Calculated properties

Within r2SCAN meta-GGA, MnInCr4Se8 (#216) is found to have a nearest neighbours (Mn–Se) of 2.53 Å, a nearest neighbours (Cr–Se) of 2.57 Å and a nearest neighbours (In–Se) of 2.61 Å.

Within r²SCAN+rVV10, SrGa2Se4 (#66) (at a temperature of 600 K) is found to have a median speed (heat carriers along the worst direction) of 1.4 km/s and a median lifetime (heat carriers along the worst direction) of 7.9 ps.

Within an independent-particle absorption spectrum (r²SCAN, shifted to G0W0's gap), Sr2MgWO6 (I4/m) (gap: G0W0, wavelength: 365, thickness: 500) is found to have a computed height of the onset of absorption above the band gap of 0.21 eV, a refractive index at 365 nm of 2.13 and a birefringence at 365 nm of 0.007.

Within r2SCAN meta-GGA, Cu2GaSe3 (#44) is found to have a states at the Fermi level per eV per atom of its element (Cu 3d) of 0.58, a states at the Fermi level per eV per atom of its element (Ga 4s) of 0.012, a states at the Fermi level per eV per atom of its element (Ga 4p) of 0.043 and a states at the Fermi level per eV per atom of its element (Se 4p) of 0.54.

Within r²SCAN+U+rVV10, CsRb2MoCl6 (#59) is found to have a volume of 35.9 Å³ per atom.

C6H5BrN2 (P-1) was studied in r²SCAN+D3(BJ), where its density equals 1.810 g/cm³, its mean distance to the nearest neighbour equals 1.183 Å, its lattice constant a equals 6.423 Å, its lattice constant b equals 7.589 Å, its lattice constant c equals 8.173 Å and its mean distance from the Br site to its first shell of neighbours equals 2.085 Å.

Within r2SCAN meta-GGA, Mg2CuZn2 (#36) is found to have a volume of 16.3 Å³ per atom.

the CaHf0.25Ti0.75O3/SrTiO3 heterojunction, strained to CaHf0.25Ti0.75O3 (001) was studied in a dielectric-dependent hybrid + spin-orbit coupling (remark: this method failed a lab check: barrier for electrons), where its electron barrier from the first layer into the second equals -0.276 eV.

Within r²SCAN+U, Ra2CoReO6 (#225) is found to have a field gradient Vzz (Ra) of -4.88 ×10²¹ V/m², a field gradient's asymmetry (Ra) of 0.00, a field gradient Vzz (Co) of 8.11 ×10²¹ V/m², a field gradient's asymmetry (Co) of 0.00, a quadrupole coupling size (Co) of 82.4 MHz and a highest NQR line (Co) of 17.6 MHz.

Li8AmO6 (#148) was studied in r2SCAN meta-GGA, where its site moments (Am) equals 4.62 μB and its site moments (O) equals -0.03 μB.

Within r2SCAN meta-GGA, a neutral Ag-site vacancy (next to 9 Ag and 3 Al) in Ag3Al (#15) (32-atom supercell, Ag-rich conditions) is found to have a formation energy of 0.66 eV.

Within r2SCAN meta-GGA, Ca5Si2N6 (#15) (at a temperature of 600 K) is found to have a frequency below which heat is carried in 100 nm grains (50%) of 150 cm-1 and a frequency below which heat is carried in 100 nm grains (90%) of 758 cm-1.

Pd7Cu4In (#2) was studied in r2SCAN meta-GGA, where its states at the Fermi level per eV per atom of its element (Pd 4d) equals 0.37, its states at the Fermi level per eV per atom of its element (Cu 3d) equals 0.12, its states at the Fermi level per eV per atom of its element (In 5s) equals 0.083 and its states at the Fermi level per eV per atom of its element (In 5p) equals 0.34.

ScHf2Ir2PtSnBiTe (#44) was studied in r2SCAN meta-GGA, where its bulk modulus equals 141 GPa.

Within r2SCAN meta-GGA, Sc6GaS5 (#12) is found to have a plasma frequency of 4.19 eV, a rms Fermi velocity of 5.63 ×10⁵ m/s, a resistivity times mean free path of 16.5 ×10⁻¹⁶ Ω m², a lowest plasma frequency of 4.00 eV, a highest plasma frequency of 4.38 eV and a resistivity times mean free path along best axis of 15.7 ×10⁻¹⁶ Ω m².

Within r2SCAN meta-GGA, Hf3Ru (#71) is found to have a density of states within about 0.2 eV of the Fermi level of 0.776 states/eV per atom and a mean Fermi velocity of 3.396 10⁵ m/s.

TaW6Mo (#123) was studied in r2SCAN meta-GGA, where its states at Fermi level with spin-orbit coupling equals 0.35 per eV per atom.

WTe2 (Pmn21) was studied in r²SCAN+rVV10, where its formation energy equals -0.12 eV per atom. Experiment gives it a formation enthalpy of -38 kJ/mol, or -0.131 eV/atom (single crystal, 298.15 K, fluorine combustion calorimetry).

CuNCO (#11) was studied in r²SCAN+D3(BJ), where its mean distance from the Cu site to its 2 nearest neighbours equals 1.856 Å.

V4GeC2S (P-6m2) was studied in r2SCAN meta-GGA, where its reflectance (450 nm) equals 46 %, its reflectance (550 nm) equals 47 %, its reflectance (633 nm) equals 54 % and its reflectance (650 nm) equals 55 %.

CsSO3F (#14) was studied in an optimally tuned hybrid (PBE-based), where its tuned share of exact exchange at short range equals 45.5 % and its spread of the Wannier function that it's tuned on equals 3.13 Å².

Ca2Ga2Al (#12) was studied in r2SCAN meta-GGA, where its permittivity at 633 nm (ε1) equals -0.67 and its permittivity at 633 nm (ε2) equals 20.

Within r2SCAN meta-GGA, the (101) surface of SnGe3O8 (P-421m) is found to have a surface ionization energy of 8.22 eV.

PbAg2Se2 (#139) was studied in r2SCAN meta-GGA, where its volume equals 23.2 Å³ per atom.